DFT results

With r2SCAN+rVV10, we obtain for Rb3 Se1 Te3 V1 (#160) an electric field gradient (EFG) Vzz at rubidium nuclei of -5.03 ×10²¹ V/m², a η of the EFG at Rb of 0.26, a size of the Rb NMR quadrupolar coupling CQ of 16.2 MHz, a highest pure quadrupole resonance frequency of rubidium of 8.20 MHz, an electric field gradient (EFG) Vzz at vanadium nuclei of -0.42 ×10²¹ V/m² and a η of the EFG at V of 0.00.
With DFT (PBEsol), we obtain for Fe1 Ir3 Ni2 (#65) a lowest zone-center optical phonon frequency (negative if imaginary) of 120.3 cm-1.
With r2SCAN with HSE06 band edges, we obtain for Na on Ta's site in NaTa3O8 (Ibam) (site 8j at 0.24 0.26 0) an unpaired electron count at charge +3 of 1, an unpaired electron count at charge +2 of 0.00, an unpaired electron count at charge +1 of 1, an unpaired electron count at charge 0 of 2 and an unpaired electron count at charge -1 of 1.
With r2SCAN meta-GGA, we obtain for Au9 Ti1 (#12) an absorptive part of the interband relative permittivity at 0.5 eV of 76, an absorptive part of the interband relative permittivity at 0.75 eV of 60, an absorptive part of the interband relative permittivity at 1 eV of 46, an absorptive part of the interband relative permittivity at 1.25 eV of 40, an absorptive part of the interband relative permittivity at 1.5 eV of 45 and an absorptive part of the interband relative permittivity at 2 eV of 29.
Calculations on Mn1 Si1 Tb1 (#62) with r2SCAN meta-GGA yield an absorptive part of the interband relative permittivity at 3 eV of 10 and an absorptive part of the interband relative permittivity at 5 eV of 9.0.
Calculations on Cu2 La1 O8 Sr3 (#38) with r2SCAN meta-GGA yield a ⟨V_Bader⟩(Sr) of 15.8 Å^3, a ⟨V_Bader⟩(La) of 18.2 Å^3, a ⟨V_Bader⟩(Cu) of 7.1 Å^3 and a ⟨V_Bader⟩(O) of 12.8 Å^3.
With BLYP, we obtain for the point defect V_S⁰ (next to 2 Sn and 1 W) in a sheet of S8 Sn1 Ta1 W2 (36-site supercell) an electronic DOS in a window of about ±0.4 eV centered on the Fermi energy of 0.242 states/eV per atom.
With r2SCAN+rVV10, we obtain for La3As2Se (P-3m1) an electric field gradient (EFG) Vzz at arsenic nuclei of 1.09 ×10²¹ V/m², a η of the EFG at As of 0.00, a size of the As NMR quadrupolar coupling CQ of 8.18 MHz, a highest pure quadrupole resonance frequency of arsenic of 4.09 MHz, an electric field gradient (EFG) Vzz at selenium nuclei of -1.65 ×10²¹ V/m² and a η of the EFG at Se of 0.00.
With r2SCAN meta-GGA, we obtain for the 193Ir Mössbauer spectrum of VIrP (Pnma) an Ir Mössbauer isomer shift with respect to iridium metal of -0.29 mm/s.
Calculations on Ba3MnO5 (I4/mcm) with HSE06 hybrid DFT yield a calculated VBM–CBM gap of 2.76 eV.
Calculations on p-type carriers in Pt1 Se7 Ta2 (#12) with HSE06+SOC yield an absolute Seebeck coefficient S(T = 300 K) at doping level N = 1e+18 cm⁻³ of -8 μV K⁻¹, an absolute Seebeck coefficient S(T = 300 K) at doping level N = 1e+19 cm⁻³ of -8 μV K⁻¹, an absolute Seebeck coefficient S(T = 300 K) at doping level N = 1e+20 cm⁻³ of -9 μV K⁻¹ and an absolute Seebeck coefficient S(T = 300 K) at doping level N = 1e+21 cm⁻³ of 19 μV K⁻¹.
With PET-OMAD-S (machine-learned potential), we obtain for Al1 Nb1 W2 (#131) a lowest zone-center optical phonon frequency (negative if imaginary) of 105.5 cm-1.
Calculations on p-type carriers in Ba1 Cu2 P4 (#70) with r2SCAN+SOC (remark: The undoped crystal's own electrons and holes change the coefficient by 10 μV/K or more up to 10²¹ per cm³ at 300 K, up to 10²¹ at 600 K and up to 10²¹ at 900 K, and the second set's often at heavier doping and lower temperature too. Those values, of which some even have their sign reversed, hang on the overlap, and on giving electrons and holes the same relaxation time. r2SCAN can close a real gap. HSE06 gives these bands no gap) yield a (PF/τ)_max (300 K) of 1.9 ×10¹⁰ W/(m K² s), a (PF/τ)_max (600 K) of 4.6 ×10¹⁰ W/(m K² s) and a (PF/τ)_max (900 K) of 5.9 ×10¹⁰ W/(m K² s).
With r2SCAN+rVV10, we obtain for 121Sb Mössbauer spectroscopy of S4 Sb1 Ti1 (#12) an isomeric shift of Sb referred to InSb of -1.90 mm/s, a Mössbauer quadrupole coupling of antimony of -1.30 mm/s, an electric field gradient (EFG) Vzz at antimony nuclei of 2.96 ×10²¹ V/m² and a η of the EFG at Sb of 0.87.
Calculations on Al5 Pd1 Rh4(110) surface (#123) (slab thickness = 4.2 Å) with HSE06 hybrid DFT (remark: doubtful: it includes the strain energy of another functional's geometry) yield an E_surf of 2.03 J m-2.
With r2SCAN meta-GGA, we obtain for Al2 Ba1 O4(010) surface (#19) (outermost layer 2 Al, subsurface 2 O, from the bulk band edges) a conduction band minimum below the vacuum level of 1.92 eV.
Calculations on Nd2 O4 Se1 Si1 (#57) (at T = 300 K) with r2SCAN meta-GGA yield an a-axis κph within one 100 nm crystallite of 1.8 W m-1 K-1, an intragranular κ_lat along the b axis (grain size 100 nm) of 2.5 W m-1 K-1 and a κL along c in a single 100 nm grain of 1.7 W m-1 K-1.
Calculations on Ba1 Ge1 Rh2 Sn1 (#107) with r2SCAN meta-GGA yield a Ba 5d partial density of states at the Fermi level per eV per Ba atom of 0.20, a Rh 4d partial density of states at the Fermi level per eV per Rh atom of 0.23, a Sn 5s partial density of states at the Fermi level per eV per Sn atom of 0.021, a Sn 5p partial density of states at the Fermi level per eV per Sn atom of 0.29, a Ge 4s partial density of states at the Fermi level per eV per Ge atom of 0.042 and a Ge 4p partial density of states at the Fermi level per eV per Ge atom of 0.15.
Calculations on BaMgAsH (P3m1) with r2SCAN meta-GGA yield an elastic constant C11 of 100 GPa, an elastic constant C12 of 38.2 GPa, an elastic constant C13 of 21.5 GPa, an elastic constant C33 of 45.4 GPa, an elastic constant C44 of 34.0 GPa and an elastic constant C14 of -10.3 GPa.
Calculations on Zr2CuAl2 (P4/mbm) (on the lattice of Zr2AuAl2) with HSE06 hybrid DFT yield a calculated VBM–CBM gap of 0.00 eV.
With PBEsol+DMFT at 600 K with a fixed double counting, paramagnetic, we obtain for Mn3 Mo1 Ti1 Zr1 (#186) (double counting: fixed, bands: pbesol, kelvin: 600) a DMFT bandgap Eg in the PM phase of 0.0 eV, a mass renormalisation factor within DMFT of 2.05, a DMFT electronic specific heat coefficient per formula unit of 48.2 mJ/(mol K²), a largest long-time local moment (z component, paramagnetic DMFT) of 1.16 μB and a largest instantaneous local magnetic moment along one axis from DMFT of 2.40 μB.
Calculations on the Li(110) (Im-3m)/CoGa(110) (Pm-3m) interface with r2SCAN+rVV10 yield a work per unit area to separate the interface into two free surfaces of 2.03 J m-2, a minimum interfacial distance of 2.42 angstrom and a work function of Li minus that of CoGa of -1.71 eV.
Calculations on the F_O–Oᵢ center in β-Ga₂O₃ (#12) with HSE06 hybrid DFT (remark: the host may rearrange around F_O–O_i(+2); the host may rearrange around F_O–O_i(+1)) yield a (2+/1+) defect level above the top of the valence band of 1.08 eV and a (2+/1+) defect level below the bottom of the conduction band of 3.10 eV.
Calculations on the point defect O_F in tetragonal YOF with r2SCAN with HSE06 band edges (remark: further charges may be stable) yield a (0/1-) defect level above the top of the valence band of 1.40 eV and a (0/1-) defect level below the bottom of the conduction band of 5.24 eV.
Calculations on Co2 Fe8 Si1 (#12) with HISS yield an electronic DOS in a window of about ±0.4 eV centered on the Fermi energy of 0.261 states/eV per atom, a DOS spin polarization near EF of -24.42 % and a largest local spin magnetic moment μ_spin of 3.078 μB.
Calculations on Lu3 S8 Sc1 (#1) (at the lattice parameters of YLu₃S₈) with DFT (PBEsol) yield a lowest zone-center optical phonon frequency (negative if imaginary) of 62.01 cm-1, a ⟨ε∞⟩ of 7.844 and a mean long-wavelength refractive index of 2.801.
Calculations on Ta2FeNi9 (P4/mmm) with r2SCAN meta-GGA yield a B0 of 229 GPa.
With HSE06 hybrid DFT, we obtain for B1 LaN a calculated Eg (direct) of 0.79 eV, a calculated electronic band gap Eg with SOC included of 0.65 eV and a calculated direct band gap with SOC of 0.65 eV.
With HSE06 hybrid DFT, we obtain for In2Al2PAs3 (R3m) (+3.38% shear strain between [1-100] and [11-20]) a lowest zone-center optical phonon frequency (negative if imaginary) of 45.80 cm-1.
With r2SCAN+rVV10, we obtain for Pm-3m SrTl(110) on Pnma MoO3(100) (remark: this method failed a lab check: work of separation) a work per unit area to separate the interface into two free surfaces of 2.37 J m-2.
With r2SCAN meta-GGA, we obtain for the XPS Hg 4f signal of Cu2 Hg1 S2 Se2 Sn1 (#5) (reference: mercury, in space group 166) a XPS binding energy referenced to EF of 99.98 eV, a XPS binding energy shift of 0.08 eV, a core-level shift in the initial-state approximation of -0.20 eV and a final-state contribution to the core-level shift of 0.28 eV.
Calculations on La6PdSe5 (C2/m) with r2SCAN+rVV10 yield an elastic constant C44 of 42.1 GPa, an elastic constant C55 of 45.7 GPa, an elastic constant C66 of 33.4 GPa, an elastic constant C15 of -15.8 GPa, an elastic constant C25 of 16.7 GPa and an elastic constant C35 of 0.9 GPa.